F3 Mo1 [R-3c, No. 167]
functional: r2SCAN
cutoff MFP giving half of the total lattice thermal conductivity at 300 K by the BTE with the r2SCAN meta-GGA: 17.3 nm
four-phonon contribution to the total scattering rate of heat-carrying phonons at 300 K (BTE, r2SCAN): 11.0 %

Cu2ZnSnTe2Se2 [C2]
functional: r2SCAN+rVV10
cutoff MFP giving half of the total lattice thermal conductivity at 300 K by the BTE with the r2SCAN meta-GGA: 129.1 nm
relative weight of four-phonon processes in the scattering of heat-conducting phonons at 300 K from r2SCAN with van der Waals interactions: 14.6 %

Ag2CrO2 [P-3m1]
functional: r2SCAN
cutoff MFP giving half of the total lattice thermal conductivity at 300 K by the BTE with the r2SCAN meta-GGA: 24.3 nm
four-phonon contribution to the total scattering rate of heat-carrying phonons at 300 K (BTE, r2SCAN): 10.5 %

In1 Sc1 Te2 [R-3m, No. 166]
functional: r2SCAN
cutoff MFP giving half of the total lattice thermal conductivity at 300 K by the BTE with the r2SCAN meta-GGA: 6.2 nm
four-phonon contribution to the total scattering rate of heat-carrying phonons at 300 K (BTE, r2SCAN): 23.3 %

Ca2Ga2S5 [Pbca]
functional: r2SCAN
cutoff MFP giving half of the total lattice thermal conductivity at 300 K by the BTE with the r2SCAN meta-GGA: 5.4 nm
four-phonon contribution to the total scattering rate of heat-carrying phonons at 300 K (BTE, r2SCAN): 22.5 %

N6 Re2 W1 Zr1 [Ama2, No. 40]
functional: r2SCAN
cutoff MFP giving half of the total lattice thermal conductivity at 300 K by the BTE with the r2SCAN meta-GGA: 137.0 nm
four-phonon contribution to the total scattering rate of heat-carrying phonons at 300 K (BTE, r2SCAN): 1.9 %